DFT results

Tl3SmHo2S6 (C2/m) was studied in r2SCAN+rVV10 shifted to the HSE06 gap, where its refractive index at long wavelengths equals 2.59, its electronic permittivity equals 6.73, its refractive index at 589 nm equals 2.78, its birefringence at long wavelengths equals 0.072, its birefringence at 589 nm equals 0.090 and its onset of direct absorption at 1 per μm equals 3.15 eV.
O vacancy in MgZn3O4 (Pmn21) (site 2a at 0 0.17 0.62, in the growth that favours it most) was studied in r2SCAN with HSE06 band edges (remark: further charges may be stable), where its formation energy with Fermi level at valence band top (charge +2) equals -2.60 eV, its formation energy with Fermi level at valence band top (charge +1) equals -0.47 eV and its formation energy with Fermi level at valence band top (charge 0) equals 1.28 eV.